First-principles data

HSE06 hybrid DFT gives Si–Y–Al–O glass (26.1 at.% Si, 6.6 at.% Y, 2.1 at.% Al and 65.2 at.% O) (remark: a learned potential made the glass) a calculated electronic gap counting tail states of 5.844 eV.

r2SCAN meta-GGA gives AuO2Y2 in I4/mmm an EFG V_zz (Y) of 2.87 ×10²¹ V/m², an electric field gradient asymmetry η at the yttrium nucleus of 0.00, an EFG V_zz (O) of 1.15 ×10²¹ V/m², an electric field gradient asymmetry η at the oxygen nucleus of 0.00, a magnitude of the O quadrupole coupling constant of 0.712 MHz and a highest ν_NQR(O) of 0.214 MHz.

r2SCAN meta-GGA gives BaS4SnZn in Fdd2 a powder d_eff of 7.42 pm/V, a d_max for E(2ω) ∥ E(ω) of 9.68 pm/V and a Miller's ratio of 0.123 pm/V.

r2SCAN and r2SCAN+rVV10 gives Se2S in P21 a largest component of the Pockels tensor of 7.11 pm/V, a largest EO figure of merit n³r of 99.3 pm/V and a largest n³r divided by the dielectric constant along the field of 14.5 pm/V.

r2SCAN+rVV10 shifted to the HSE06 gap gives KNaNpBr6 in P-31c a refractive index n (λ → ∞) of 1.76, an ε_∞ of 3.09, a real refractive index (589 nm) of 1.80, a long-wavelength birefringence of 0.004, a Δn at 589 nm of 0.004 and a V_d of 22.

r2SCAN meta-GGA gives IrGe4 in P3121 a per-axis rms displacement of Ir atoms from equilibrium at 0 K of 0.027 Å and a per-axis rms displacement of Ge atoms from equilibrium at 0 K of 0.041 Å.

r2SCAN meta-GGA gives FeGaPSr in P4/nmm a mean atomic volume of 21.1 Å3/atom.

r2SCAN meta-GGA gives FrO4Re in I41/a a formation energy relative to the convex hull of 0.0 meV atom⁻¹, a ρ_calc of 5.79 g/cm^3 and a formation energy with SOC of -2.012 eV per atom.

r2SCAN+rVV10 shifted to the HSE06 gap predicts that As5Ca8H in I-4 has a refractive index n (λ → ∞) of 2.79, an ε_∞ of 7.77, a real refractive index (589 nm) of 3.31, a long-wavelength birefringence of 0.048, a Δn at 589 nm of 0.085 and a threshold energy for direct absorption of 1 per micrometer of 2.26 eV.

HSEsol gives Ca2Zn3(100) surface in Immm (6.6 Å film) a calculated bandgap of 0.00 eV.

HSE06+SOC gives hole carriers in BaMgP2Sr in Cmc21 a maximum power factor divided by relaxation time at 300 K with a Seebeck coefficient magnitude of at least 100 μV/K of 5.8 ×10¹⁰ W/(m K² s).

r2SCAN+rVV10 predicts that Ga2Te5 (digallium pentatelluride) in C2/m has a Ga–Te nearest-neighbor distance of 2.57 Å and a first-neighbor distance r(Te–Te) of 3.02 Å.

HSE06 hybrid DFT gives GeInSe in R-3m a formation energy per atom of -0.42 eV per atom.

r2SCAN meta-GGA predicts that CdO2Sr in R-3m has a formation energy per atom of -2.11 eV per atom.

r2SCAN+rVV10 with HSE06 band edges gives tungsten replacing molybdenum in 3R-molybdenum(IV) selenide (in the growth that favours it most) (remark: further charges may be stable) an E_form (E_F at midgap) of 0.02 eV.

r2SCAN meta-GGA gives defect chalcopyrite manganese selenogallate (at 300 K) a median MFP of heat-carrying phonons of 89 nm, a v_median of heat-carrying phonons of 2.0 km/s and a median phonon lifetime (heat-carrying modes) of 40 ps.